{"formula": "rock-salt sodium hydride", "xc": "PET-OMat-S (machine-learned potential)", "volume of the conventional unit cell (8 atoms) [Å³]": 112.8, "volume per atom [Å³]": 14.10}
{"formula": "pyrochlore yttrium dititanate", "sg": "Fd-3m", "xc": "r2SCANh", "cell volume V (88 atoms) [Å³]": 1022}
{"formula": "C1 N1 Th1", "sg": "C2/m", "xc": "DFT (r2SCAN)", "cell volume V [Å³]": 204.5, "number of formula units Z": 4}
{"formula": "Sc2InN", "sg": "P63/mmc", "xc": "DFT (r2SCAN)", "unit cell volume [Å³]": 137.0, "number of formula units Z": 2, "volume per atom [Å³]": 17.13}